Computed values

## tetragonal YMg4Ga2 (P4_2/mnm)
r²SCAN results
remark: metallic, and in good metals electrons carry most of the heat
B/G ratio: 2.05
longitudinal wave velocity: 4.99 km/s
v_t: 2.71 km/s
mean acoustic wave velocity: 3.02 km/s
Debye temperature θ_D: 324 K
minimum lattice thermal conductivity: 0.75 W/m-K

## tetragonal Sr2Pt4ZnSi3 (P-4m2)
r²SCAN results
remark: metallic, and in good metals electrons carry most of the heat
B/G ratio: 3.96
longitudinal wave velocity: 4.11 km/s
v_t: 1.79 km/s
mean acoustic wave velocity: 2.02 km/s
Debye temperature θ_D: 227 K
minimum lattice thermal conductivity: 0.61 W/m-K

## hexagonal MnRhSn (P6_3/mmc)
r²SCAN results
remark: metallic, and in good metals electrons carry most of the heat
B/G ratio: 3.55
longitudinal wave velocity: 4.58 km/s
v_t: 2.07 km/s
mean acoustic wave velocity: 2.34 km/s
Debye temperature θ_D: 272 K
minimum lattice thermal conductivity: 0.75 W/m-K

## tetragonal LiTlO2 (I4_1/amd)
r²SCAN results
B/G ratio: 2.21
longitudinal wave velocity: 4.04 km/s
v_t: 2.15 km/s
mean acoustic wave velocity: 2.40 km/s
Debye temperature θ_D: 312 K
minimum lattice thermal conductivity: 0.89 W/m-K

## rhombohedral CoCrN2 (R3m)
r²SCAN results
remark: metallic, and in good metals electrons carry most of the heat
B/G ratio: 3.79
longitudinal wave velocity: 6.75 km/s
v_t: 2.98 km/s
mean acoustic wave velocity: 3.36 km/s
Debye temperature θ_D: 461 K
minimum lattice thermal conductivity: 1.5 W/m-K

## CoSi (C2/m)
r²SCAN results
remark: metallic, and in good metals electrons carry most of the heat
B/G ratio: 1.92
longitudinal wave velocity: 7.59 km/s
v_t: 4.21 km/s
mean acoustic wave velocity: 4.69 km/s
Debye temperature θ_D: 636 K
minimum lattice thermal conductivity: 1.8 W/m-K
measured: CoSi (P213): Debye temperature 510 K (calorimetric)

## triclinic C12H32O22Yb2 (P-1)
r2SCAN+rVV10 results
B/G ratio: 2.27
longitudinal wave velocity: 3.93 km/s
v_t: 2.07 km/s
mean acoustic wave velocity: 2.31 km/s
Debye temperature θ_D: 338 K
minimum lattice thermal conductivity: 1.1 W/m-K

## monoclinic Hf2ZrS6 (C2/m)
r2SCAN+rVV10 results
B/G ratio: 1.80
longitudinal wave velocity: 3.54 km/s
v_t: 2.00 km/s
mean acoustic wave velocity: 2.22 km/s
Debye temperature θ_D: 232 K
minimum lattice thermal conductivity: 0.52 W/m-K

## orthorhombic Cr2Ni6Rh (Fmmm)
r²SCAN results
remark: metallic, and in good metals electrons carry most of the heat
B/G ratio: 1.84
longitudinal wave velocity: 5.95 km/s
v_t: 3.34 km/s
mean acoustic wave velocity: 3.72 km/s
Debye temperature θ_D: 492 K
minimum lattice thermal conductivity: 1.4 W/m-K

## orthorhombic Y2FeRuO7 (Imma)
r2SCAN+U results
B/G ratio: 1.96
longitudinal wave velocity: 7.49 km/s
v_t: 4.13 km/s
mean acoustic wave velocity: 4.60 km/s
Debye temperature θ_D: 601 K
minimum lattice thermal conductivity: 1.7 W/m-K

## triclinic C14H12CdN8S2 (P-1)
r2SCAN+rVV10 results
B/G ratio: 3.04
longitudinal wave velocity: 3.66 km/s
v_t: 1.75 km/s
mean acoustic wave velocity: 1.97 km/s
Debye temperature θ_D: 261 K
minimum lattice thermal conductivity: 0.79 W/m-K

## orthorhombic Y2ZrRhPt2Zn3 (Amm2)
r²SCAN results
remark: metallic, and in good metals electrons carry most of the heat
B/G ratio: 3.61
longitudinal wave velocity: 4.15 km/s
v_t: 1.86 km/s
mean acoustic wave velocity: 2.10 km/s
Debye temperature θ_D: 236 K
minimum lattice thermal conductivity: 0.62 W/m-K

## orthorhombic Y2Mg3In3 (Pmmm)
r²SCAN results
remark: metallic, and in good metals electrons carry most of the heat
B/G ratio: 1.46
longitudinal wave velocity: 4.54 km/s
v_t: 2.71 km/s
mean acoustic wave velocity: 3.00 km/s
Debye temperature θ_D: 309 K
minimum lattice thermal conductivity: 0.66 W/m-K

## MgSnO3 (R3c)
r²SCAN results
B/G ratio: 1.77
longitudinal wave velocity: 7.34 km/s
v_t: 4.16 km/s
mean acoustic wave velocity: 4.63 km/s
Debye temperature θ_D: 618 K
minimum lattice thermal conductivity: 1.7 W/m-K

## monoclinic TlCu2IBr2 (P2_1/m)
r2SCAN+rVV10 results
B/G ratio: 2.25
longitudinal wave velocity: 2.31 km/s
v_t: 1.22 km/s
mean acoustic wave velocity: 1.36 km/s
Debye temperature θ_D: 136 K
minimum lattice thermal conductivity: 0.29 W/m-K

## orthorhombic Sr2Ni5Zn5 (Pmmm)
r²SCAN results
remark: metallic, and in good metals electrons carry most of the heat
B/G ratio: 1.98
longitudinal wave velocity: 4.83 km/s
v_t: 2.65 km/s
mean acoustic wave velocity: 2.95 km/s
Debye temperature θ_D: 351 K
minimum lattice thermal conductivity: 0.90 W/m-K